PBEsol gives BaFe2HfO6 (P4/mmm) (remark: doubtful; another spin order may be lower) a total magnetic moment of 4.14 μB/formula unit.

PBE predicts that Cr₂MnC (Pnma) has a total magnetic moment of 0.00 μB/formula unit.

r2SCAN predicts that zinc-blende beryllium polonide has a total magnetic moment of 0.00 μB/formula unit.

r2SCAN predicts that Zr₄Al₃C₆ (P-6m2) has a total magnetic moment of 0.00 μB/formula unit.

r2SCAN predicts that Lu2CO (R-3m) has a total magnetic moment of 0.00 μB/formula unit.

r2SCAN predicts that Y₂CuIn₃ (Cm) has a total magnetic moment of 0.56 μB/formula unit.

r2SCAN+rVV10 predicts that CsPt₄Si₄ (I4/m) has a total magnetic moment of 0.00 μB/formula unit.

r2SCAN gives Sc₇Si₂Te₂ (Imm2) a total magnetic moment of 0.00 μB/formula unit.

PBEsol predicts that CoCr₂SnO₆ (R3) (remark: another spin order may be lower) has a total magnetic moment of 3.0 μB/formula unit.

r2SCAN gives Heusler Pd2MnAl (Fm-3m) (remark: the magnetic order is undecided) a total magnetic moment of 4.37 μB/formula unit.

r2SCAN+rVV10 predicts that RbW₂SbO₈ (P2/c) has a total magnetic moment of 0.00 μB/formula unit.

v2-sregTM gives Fe₃Pb₂Ge (P-6m2) (remark: another spin order may be lower) a total magnetic moment of 6.44 μB/formula unit.

PBEsol gives FePd₄Co₃Pt (Cm) (remark: another spin order may be lower) a total magnetic moment of 10.47 μB/formula unit.

r2SCAN predicts that TiVPt2 (I4/mmm) has a total magnetic moment of 0.00 μB/formula unit.

r2SCAN gives Cu₃NCl₂I (Pm) (remark: another spin order may be lower) a total magnetic moment of 1.04 μB/formula unit.

r2SCAN predicts that Dy2PbN (P63/mmc) (remark: 4f moments left out) has a total magnetic moment of 0.00 μB/formula unit.